{"formula": "Fe₄N₄Na(130) surface", "sg": "I4/m", "xc": "r2SCAN", "surface energy σ [J m⁻²]": 1.19}
{"formula": "C10H19NO6", "sg": "P1", "xc": "r2SCAN+rVV10", "mean Bader basin volume V_Bader of C [Å3]": 6.6, "mean Bader basin volume V_Bader of H [Å3]": 5.4, "mean Bader basin volume V_Bader of O [Å3]": 14.8, "mean Bader basin volume V_Bader of N [Å3]": 10.8}